DFT results

chalcopyrite InCuTe₂ by PBE+D3 => formation energy per atom -0.18 eV/atom; vs lab value: formation enthalpy = -107.1 kJ/mol